At the DFT-r2SCAN level, orthorhombic La$_{2}$Cu (space group Cmcm, orthorhombic) shows a resistivity times mean free path along worst axis of 19.5 ×10⁻¹⁶ Ω m².

According to DFT-r2SCAN, tetragonal La$_{2}$Zn$_{3}$GaGe$_{4}$ (space group P$\bar{4}$m2, tetragonal) has a resistivity times mean free path along worst axis of 72.4 ×10⁻¹⁶ Ω m².

According to DFT-r2SCAN, tetragonal Ni$_{5}$InTe (space group P4/mmm, tetragonal) has a resistivity times mean free path along worst axis of 15.7 ×10⁻¹⁶ Ω m².

At the DFT-r2SCAN level, orthorhombic SrNi$_{2}$P$_{4}$ (space group Fddd, orthorhombic) shows a resistivity times mean free path along worst axis of 33.0 ×10⁻¹⁶ Ω m².

At the DFT-r2SCAN level, Sr2Ir2O7 (space group Imma) shows a resistivity times mean free path along worst axis of 86.7 ×10⁻¹⁶ Ω m² and a spin polarisation of current of -10 %.

At the DFT-r2SCAN level, Pd3Zn3Al2 (space group P-62m) shows a resistivity times mean free path along worst axis of 15.7 ×10⁻¹⁶ Ω m².

According to DFT-r2SCAN, monoclinic AgAuSn$_{3}$ (space group C2/c, monoclinic) has a resistivity times mean free path along worst axis of 25.2 ×10⁻¹⁶ Ω m².

According to r2SCAN+rVV10, hexagonal BaPtSb (space group P$\bar{6}$m2, hexagonal) has a resistivity times mean free path along worst axis of 61.0 ×10⁻¹⁶ Ω m².

According to DFT-r2SCAN, rhombohedral YAu$_{2}$Al (space group R$\bar{3}$m, rhombohedral) has a resistivity times mean free path along worst axis of 14.4 ×10⁻¹⁶ Ω m².

At the DFT-r2SCAN level, monoclinic RhZn (space group C2/m, monoclinic) shows a resistivity times mean free path along worst axis of 18.8 ×10⁻¹⁶ Ω m².

At the DFT-r2SCAN level, Y3AuIn3 (space group C2/m) shows a resistivity times mean free path along worst axis of 52.5 ×10⁻¹⁶ Ω m².

At the DFT-r2SCAN level, rhombohedral Y$_{3}$FeCo$_{8}$ (space group R$\bar{3}$m, rhombohedral) shows a resistivity times mean free path along worst axis of 18.3 ×10⁻¹⁶ Ω m² and a spin polarisation of current of 55 %.

At the DFT-r2SCAN level, tetragonal FeSi$_{2}$ (space group P4/mmm, tetragonal) shows a resistivity times mean free path along worst axis of 34.2 ×10⁻¹⁶ Ω m² and a spin polarisation of current of 6 %.

According to DFT-r2SCAN, SrIr (space group P63/mmc) has a resistivity times mean free path along worst axis of 132 ×10⁻¹⁶ Ω m².

According to DFT-r2SCAN, orthorhombic Zr$_{2}$Rh$_{5}$Ge (space group Pbam, orthorhombic) has a resistivity times mean free path along worst axis of 40.1 ×10⁻¹⁶ Ω m².

At the DFT-r2SCAN level, orthorhombic Rh$_{3}$Ge$_{2}$ (space group Cmcm, orthorhombic) shows a resistivity times mean free path along worst axis of 35.6 ×10⁻¹⁶ Ω m².

At the DFT-r2SCAN level, Sc3MnAl3Sn2 (space group P-62m) shows a resistivity times mean free path along worst axis of 34.0 ×10⁻¹⁶ Ω m².

At the r2SCAN+rVV10 level, rhombohedral SnGeSb$_{2}$ (space group R$\bar{3}$m, rhombohedral) shows a resistivity times mean free path along worst axis of 8.43 ×10⁻¹⁶ Ω m².

At the DFT-r2SCAN level, tetragonal Cu$_{3}$InSe$_{4}$ (space group I$\bar{4}$2m, tetragonal) shows a resistivity times mean free path along worst axis of 17.9 ×10⁻¹⁶ Ω m².

At the DFT-r2SCAN level, NdNi2Bi2 (space group P4/nmm, #129) shows a resistivity times mean free path along worst axis of 30.4 ×10⁻¹⁶ Ω m².

At the DFT-r2SCAN level, tetragonal TiZnAl$_{6}$ (space group P4/mmm, tetragonal) shows a resistivity times mean free path along worst axis of 15.1 ×10⁻¹⁶ Ω m².

According to DFT-r2SCAN, tetragonal PtCu$_{4}$ (space group I4/m, tetragonal) has a resistivity times mean free path along worst axis of 9.97 ×10⁻¹⁶ Ω m².

At the r2SCAN+rVV10 level, monoclinic KAg$_{2}$Sb$_{2}$ (space group C2/m, monoclinic) shows a resistivity times mean free path along worst axis of 32.3 ×10⁻¹⁶ Ω m².

At the DFT-r2SCAN level, hexagonal Y$_{3}$Mg$_{3}$RhGa$_{2}$ (space group P$\bar{6}$2m, hexagonal) shows a resistivity times mean free path along worst axis of 21.1 ×10⁻¹⁶ Ω m².

According to r2SCAN+rVV10, Ag2CuAlTe4 (space group I-4) has a resistivity times mean free path along worst axis of 23.2 ×10⁻¹⁶ Ω m².

According to DFT-r2SCAN, monoclinic LaCoAl (space group P2$_{1}$/c, monoclinic) has a resistivity times mean free path along worst axis of 33.4 ×10⁻¹⁶ Ω m².

According to DFT-r2SCAN, Ca2Zn5Al3 (space group Ibam) has a resistivity times mean free path along worst axis of 13.9 ×10⁻¹⁶ Ω m².

At the DFT-r2SCAN level, CaBe2Ge2-type TbIr2Si2 shows a resistivity times mean free path along worst axis of 39.3 ×10⁻¹⁶ Ω m².

According to DFT-r2SCAN, Y2Ir (space group Pnma) has a resistivity times mean free path along worst axis of 35.1 ×10⁻¹⁶ Ω m².

According to DFT-r2SCAN, monoclinic Ca$_{2}$MgIr$_{2}$ (space group C2/c, monoclinic) has a resistivity times mean free path along worst axis of 50.0 ×10⁻¹⁶ Ω m² and a spin polarisation of current of 15 %.

At the DFT-r2SCAN level, Cs3AgCd2F9 (space group P-3m1) shows a resistivity times mean free path along worst axis of 419 ×10⁻¹⁶ Ω m² and a spin polarisation of current of -100 %.

At the DFT-r2SCAN level, hexagonal Mg$_{4}$Ir$_{2}$AlSi (space group P$\bar{6}$m2, hexagonal) shows a resistivity times mean free path along worst axis of 54.2 ×10⁻¹⁶ Ω m².